Computed values

Q: What does PBEsol+DMFT give for V₂Cr₃Ru (R3̄m, No. 166) (keeping the Ta₂Cr₃Ru lattice)?
A: The Sommerfeld coefficient γ is 48.072 mJ/(mol K²).

Q: What does r²SCAN give for BaGd₂PdO₅ (P4/mbm, No. 127)?
A: The molar heat capacity at constant volume at 50 K is 45.9 J/(mol K), the molar heat capacity at constant volume at 100 K is 103.5 J/(mol K), the molar heat capacity at constant volume at 200 K is 162.9 J/(mol K), the molar heat capacity at constant volume at 298 K is 189.0 J/(mol K), the molar heat capacity at constant volume at 600 K is 214.2 J/(mol K) and the molar heat capacity at constant volume at 1000 K is 220.5 J/(mol K).

Task: estimate the r²SCAN+U result for MgNiO2 (R-3m).
Answer: molar heat capacity at constant volume at 50 K 4.0 J/(mol K), molar heat capacity at constant volume at 100 K 22.0 J/(mol K), molar heat capacity at constant volume at 200 K 58.4 J/(mol K), molar heat capacity at constant volume at 298 K 76.8 J/(mol K), molar heat capacity at constant volume at 600 K 93.2 J/(mol K) and molar heat capacity at constant volume at 1000 K 97.2 J/(mol K)

Q: What does r²SCAN give for Zr₆₈Nb₂₂B₁₀ amorphous alloy (remark: a learned potential made the glass)?
A: The density of states at the Fermi level is 0.99 per eV per atom and the unrenormalized Sommerfeld coefficient γ is 2.8 ×10⁻⁴ k_B/K per atom.